crystal & symmetry & case & theory & remark & electronic heat capacity coefficient γ [mJ/(mol K²)] \\
\hline
(100)-oriented GdPd2Si surface & Pnma & 3.7 Å thin film & PBEsol+DMFT & - & 5.956 \\
Ta2FeZn3 & R-3m & - & PBEsol+DMFT & not the ground state & 26.400 \\
SrCoZnP & P4/nmm & - & PBEsol+DMFT & - & 9.924 \\
V2AlN & P63/mmc & lattice parameters set to Ti2AlN values & PBEsol+DMFT & - & 10.616 \\